First-principles data

Compound, Symmetry, Case, Theory, Remark, Result, expt.
Ag₃Zn₂F₇, I4/mmm, at 16 GPa, optB88-vdW, -, hole effective mass m_h* harmonically averaged over directions 3.550 m0, -
Mg₃WP₄, P1̄, -, r2SCAN+rVV10, -, crystal density 3.95 g cm⁻³; decomposition energy ΔE_d (compound minus competing phases) 119 meV per atom; crystal binding energy relative to isolated atoms 4.05 eV atom⁻¹; N(E_F) 0.02 per eV per atom, -
Tm₄Zr₃O₁₂, P1̄, -, r2SCAN shifted to the HSE06 gap, -, n_∞ 1.98; optical dielectric constant 3.93; RI at 589 nm 2.01; Δn (long-wavelength limit) 0.045; birefringence value (Δn) at λ = 589 nm 0.048; reciprocal dispersive power 45, -
Ni12InSn3, P4/mmm, -, r2SCAN + spin-orbit coupling, -, spin magnetization 0.09 T, -
Fr₃IrH₆, Fm3̄m, -, r2SCAN, -, zz component of the Ir electric-field-gradient tensor in its principal axis system 0.00 ×10²¹ V/m²; zz component of the H electric-field-gradient tensor in its principal axis system 1.31 ×10²¹ V/m²; η of the EFG at H 0.00; magnitude of the H quadrupole coupling constant 0.091 MHz; highest nuclear quadrupole resonance frequency of hydrogen 0.068 MHz, -
zinc-blende GaAs, F-43m, Sn on Ga's site, DD-RSH-CAM, further charges may be stable, (+/0) level's depth below the conduction band minimum 0.00 eV, "GaAs (F-43m): defect level below the conduction band 0.006 eV (for Sn, shallow donor)"
C₁₄H₁₄N₂O₄S, P1̄, -, r2SCAN+rVV10, -, Bader partial charge averaged over C sites 0.03 e; Bader partial charge averaged over H sites 0.10 e; Bader partial charge averaged over O sites -0.94 e; Bader partial charge averaged over N sites -0.58 e; Bader partial charge averaged over S sites 3.15 e, -
TaSbO₅, C2/c, -, r2SCAN, -, elastic constant C11 547 GPa; elastic constant C12 66.5 GPa; elastic constant C13 138 GPa; elastic constant C22 457 GPa; elastic constant C23 150 GPa; elastic constant C33 329 GPa, -
Ba₃Nb₂MoO₉, P3̄m1, -, r2SCAN+U, -, Ba 5d PDOS at E_F (states/eV/Ba atom) 0.033; Nb 4d PDOS at E_F (states/eV/Nb atom) 0.79; Mo 4d PDOS at E_F (states/eV/Mo atom) 0.17; O 2p PDOS at E_F (states/eV/O atom) 0.037, -
Nd₂CuTe₄(001), P2₁, -, r2SCAN, perhaps lowered by a distortion, surface energy 0.56 J/m2, -
HoBi2O4Br, P4/mmm, at 600 K, r2SCAN, -, 100 × F_cubic/F_harmonic at classical thermal displacements 21; 4ph percentage of the scattering rate of heat-carrying modes 16; Wigner coherence term as a percentage of total κ_L 10, -
TlAlF₄, C2/c, 300 K, r2SCAN, -, median group velocity of heat-carrying phonons along the direction of highest thermal conductivity 2.3 km s⁻¹; τ_median of heat carriers along the axis of largest κ 0.76 ps, -
tetragonal GeS₂, I4̄2d, -, r2SCAN+rVV10, -, crystal density 3.25 g cm⁻³; decomposition energy ΔE_d (compound minus competing phases) -118 meV per atom; crystal binding energy relative to isolated atoms 3.80 eV atom⁻¹, "GeS2 (orthorhombic, Fdd2): density 2.94 g/cm³ (287 K); GeS2 (phase not stated): cohesive energy 3.63 eV per atom (heats of formation)"
Sc₄Ni₂IrCu, R3̄m, -, r2SCAN, -, K_0 122 GPa, -
Y₄GaTe₂S, P2/m, -, r2SCAN+rVV10, -, rigidity modulus 41.4 GPa; E 104 GPa; Poisson ratio (ν) 0.25; crystal density 5.64 g cm⁻³; bulk modulus 68.8 GPa; universal anisotropy index A^U 1.2, -
LiBiNpS4, Imma, 237Np Mössbauer spectrum, r2SCAN+rVV10, -, Np Mössbauer shift δ (w.r.t. NpAl₂) -5 mm/s, -
CuInP2Se6, P-31c, electrons, HSE06 + spin-orbit coupling, -, (S²σ/τ)_max at room temperature subject to abs(S) ≥ 100 μV/K 1.9 ×10¹⁰ W/(m K² s); (S²σ/τ)_max at T = 600 K subject to abs(S) ≥ 100 μV/K 8.2 ×10¹⁰ W/(m K² s), -
Li₃GaN₂, Ia3̄, -, r2SCAN, -, magnitude of the Ga quadrupole coupling constant 1.62 MHz; highest nuclear quadrupole resonance frequency of gallium 0.809 MHz, -
BaNiN₃, C2/m, -, r2SCAN + spin-orbit coupling, "The undoped crystal's own electrons and holes change the coefficient by 10 μV/K or more up to 10¹⁹ per cm³ at 600 K and up to 10²⁰ at 900 K, and the second set's often at heavier doping and lower temperature too. Those values, of which some even have their sign reversed, hang on the gap, and on giving electrons and holes the same relaxation time. r2SCAN usually makes a gap too narrow. HSE06 gives these bands a gap of 1.66 eV; The holes are so heavy that they may hop rather than move in bands, which the calculation assumes", Seebeck coefficient S of the undoped material at room temperature along the principal axis of lowest conductivity -771 μV/K; Seebeck coefficient S of the undoped material at 600 K along the principal axis of lowest conductivity -369 μV/K; Seebeck coefficient S of the undoped material at 900 K along the principal axis of lowest conductivity -139 μV/K, -
Hf3Pt12Au, P4/mmm, -, r2SCAN, -, resistivity–mean free path product along the worst axis 31.6 ×10⁻¹⁶ Ω m², -
orthorhombic LaRhO₃, -, point defect V_Rh, HSE06, -, (2-/3-) level relative to the valence band maximum 0.43 eV; (2-/3-) level's depth below the conduction band minimum 1.70 eV, -
Ta₃O₈, Pmma, -, r2SCAN, -, minimum Ta–O interatomic distance 1.90 angstrom, -
YTiCu₂, P4/mmm, -, r2SCAN, -, E_f -0.11 eV atom⁻¹, -
NaMgTeI, P3m1, -, r2SCAN, -, orientation-averaged phonon thermal conductivity at room temperature 1.422 W/mK; phonon thermal conductivity κ_ph in the plane normal to c at room temperature 1.584 W/mK; lattice thermal conductivity in the c direction at room temperature 1.097 W/mK; directionally averaged lattice thermal conductivity at room temperature without isotope scattering 1.442 W/mK, -
LaAgTe₂, P2₁/c, -, r2SCAN + spin-orbit coupling, -, electronic band gap at the r2SCAN+SOC level 0.81 eV, -
Y₂MnSbO₇, Imma, -, r2SCAN+U, -, energy above the convex hull 8 meV per atom; crystal density 5.79 g cm⁻³; formation enthalpy with spin-orbit coupling -2.871 eV atom⁻¹, -
Ti₂SnO₆, P3̄1m, point defect Fe_Sn, r2SCAN with HSE06 band edges, further charges may be stable, "spectral width of the emission at room temperature (e⁻ capture, initial q = +4) 0.50 eV", -
K₂UNpS₆, P2₁/c, -, r2SCAN+rVV10 shifted to the HSE06 gap, -, 589 nm refractive index for polarization 55° off the c-axis 2.70; index of refraction at 589 nm along a principal axis tilted 20° from a 2.82; refractive index at 589 nm for light polarized along b 2.88, -
PbBeSnTe₃, Imm2, -, MACE-MPA-0 (machine-learned potential), -, frequency of the lowest Γ-point optical mode (negative values denote imaginary frequencies) -306.2 cm⁻¹, -
Cd5SnS5Se, Cm, -, r2SCAN, -, electron effective mass m* 0.37 m0, -
Ba3MnU2S9, P-3m1, -, r2SCAN+rVV10 shifted to the HSE06 gap, -, calculated absorption onset relative to the band gap 0.13 eV; photon energy hν at the 10 per micron onset of direct absorption 2.00 eV; direct optical absorption coefficient α at λ = 589 nm 32 per μm; ideal PCE at 0.5 μm absorber thickness (direct transitions only) 24.3 %, -
Mg₆Pd₅Au, Cmmm, -, r2SCAN, -, resistivity–mean free path product along the worst axis 10.2 ×10⁻¹⁶ Ω m², -